* CuSeO3 (P21/m): r2SCAN meta-GGA (remark: doubtful) cell volume V 229.9 Å³, number of atoms in the cell 20
* FeCoB (Fmmm, no. 69): r2SCAN meta-GGA cell volume V (24 atoms) 211.9 Å³
* PbSb2Te4 (R-3m, no. 166): rev-vdW-DF2 cell volume V (hexagonal axes) 692.4 Å³, number of formula units Z 3, volume per atom 32.97 Å³
* InGa4Bi (P6/mmm, no. 191): GGA-PBEsol cell volume V 131.4 Å³, number of formula units Z 1, volume per atom 21.90 Å³
* Ti2N2O (Cc, no. 9): GGA-PBEsol cell volume V (Z = 4) 206.4 Å³
* GaAl2NP2 (Imm2, no. 44): r2SCAN meta-GGA cell volume V (Z = 2) 201.4 Å³
* La3Si3H2 (Cmcm, no. 63): r2SCAN+rVV10 cell volume V (Z = 4) 633.3 Å³
* Pb2SiO4 (dilead silicate) (I4/mmm, no. 139): GGA-PBEsol cell volume V (14 atoms) 178.4 Å³